Calculated properties

With r2SCAN+U, we obtain for Y₂Ni₂O₅ in P2₁, monoclinic a volume of the conventional unit cell of 223.6 Å³, a number of formula units Z of 2 and a volume per atom of 12.42 Å³. Calculations on omeiite (OsAs₂) with LAK yield a conventional cell volume (Z = 2) of 105.3 Å³. Calculations on full-Heusler LiRhGa₂ with DFT (PBEsol) yield a unit-cell volume of 214.4 Å³, a number of atoms in the cell of 16 and a volume per atom of 13.40 Å³. Calculations on Gd₁₆VSi₇O₄₀ in P1, triclinic with r2SCAN meta-GGA yield a cell volume (Z = 1) of 835.2 Å³ and a volume per atom of 13.05 Å³.